Calculated properties

Calculations on La3Rh4Ge4 [Immm, orthorhombic] with r2SCAN meta-GGA yield a minimum Grüneisen parameter of zone-center modes above 50 cm⁻¹ of 1.06, a −∂ln ω/∂ln V of the highest-frequency phonon at Γ of 2.10, a dω/dP of the highest-frequency Γ-point mode of 4.46 cm⁻¹ per GPa, a maximum zone-center phonon frequency without the nonanalytic correction of 249 cm-1, a pressure slope dν/dP of the highest-wavenumber Raman band of 4.46 cm⁻¹ per GPa and a bulk modulus under hydrostatic pressure of 117 GPa.